When Ti2V4Si3C3 (C2/c, no. 15) is calculated with DFT-r2SCAN, the plasma energy ħω_p is 3.20 eV, the Fermi velocity vF (rms) is 2.93 ×10⁵ m/s, the interconnect figure of merit ρλ is 16.1 ×10⁻¹⁶ Ω m², the minimum plasma frequency is 1.78 eV, the largest principal plasma frequency is 3.80 eV and the ρλ product along the best axis is 12.3 ×10⁻¹⁶ Ω m².
When AgPuO4 (C2/m, no. 12) is calculated with r2SCAN+U, the plasma energy ħω_p is 1.14 eV, the Fermi velocity vF (rms) is 2.22 ×10⁵ m/s, the interconnect figure of merit ρλ is 89.2 ×10⁻¹⁶ Ω m², the minimum plasma frequency is 0.65 eV, the largest principal plasma frequency is 1.61 eV and the ρλ product along the best axis is 51.3 ×10⁻¹⁶ Ω m².
When Ag8BiSe6 (R-3, no. 148) is calculated with DFT-r2SCAN, the plasma energy ħω_p is 1.36 eV, the Fermi velocity vF (rms) is 1.52 ×10⁵ m/s, the interconnect figure of merit ρλ is 42.5 ×10⁻¹⁶ Ω m², the minimum plasma frequency is 1.07 eV, the largest principal plasma frequency is 1.49 eV and the ρλ product along the best axis is 36.1 ×10⁻¹⁶ Ω m².
We ran DFT-r2SCAN on Sc3SnB (Pm-3m, no. 221) and found that its plasma energy ħω_p is 1.48 eV, its Fermi velocity vF (rms) is 2.59 ×10⁵ m/s and its interconnect figure of merit ρλ is 62.7 ×10⁻¹⁶ Ω m².
When Y4BTe3 (Cmmm, no. 65) is calculated with r2SCAN+rVV10, the plasma energy ħω_p is 2.99 eV, the Fermi velocity vF (rms) is 5.69 ×10⁵ m/s, the interconnect figure of merit ρλ is 32.3 ×10⁻¹⁶ Ω m², the minimum plasma frequency is 2.46 eV, the largest principal plasma frequency is 3.38 eV and the ρλ product along the best axis is 27.2 ×10⁻¹⁶ Ω m².
We ran DFT-r2SCAN on Ag3ZnSn (P2_1/m, no. 11) and found that its plasma energy ħω_p is 6.64 eV, its Fermi velocity vF (rms) is 10.3 ×10⁵ m/s, its interconnect figure of merit ρλ is 11.9 ×10⁻¹⁶ Ω m², its minimum plasma frequency is 6.09 eV, its largest principal plasma frequency is 7.04 eV and its ρλ product along the best axis is 10.6 ×10⁻¹⁶ Ω m².
When Y5GaTe4 (I4/m) is calculated with r2SCAN+rVV10, the plasma energy ħω_p is 3.52 eV, the Fermi velocity vF (rms) is 6.27 ×10⁵ m/s, the interconnect figure of merit ρλ is 25.3 ×10⁻¹⁶ Ω m², the minimum plasma frequency is 3.33 eV, the largest principal plasma frequency is 3.86 eV and the ρλ product along the best axis is 21.1 ×10⁻¹⁶ Ω m².
We ran r2SCAN+rVV10 on Pa2Se4Cl (Ima2, no. 46) and found that its plasma energy ħω_p is 0.33 eV, its Fermi velocity vF (rms) is 0.78 ×10⁵ m/s, its interconnect figure of merit ρλ is 400 ×10⁻¹⁶ Ω m², its minimum plasma frequency is 0.21 eV, its largest principal plasma frequency is 0.45 eV and its ρλ product along the best axis is 274 ×10⁻¹⁶ Ω m².